Computed values

Calculations on SrSnSi3O9 in P-6c2 with r2SCAN shifted to the HSE06 gap yield a refractive index n (λ → ∞) of 1.62, a high-frequency dielectric constant ε∞ of 2.62, a n(589 nm) of 1.63, a long-wavelength refractive-index anisotropy of 0.013, an optical anisotropy Δn (589 nm) of 0.014 and an Abbe no. of 70.
With r2SCAN+rVV10 shifted to the HSE06 gap, we obtain for P4S6 in P21/m a refractive index n (λ → ∞) of 2.44, a high-frequency dielectric constant ε∞ of 5.96, a n(589 nm) of 2.60, a long-wavelength refractive-index anisotropy of 0.346, an optical anisotropy Δn (589 nm) of 0.422 and an Abbe no. of 11.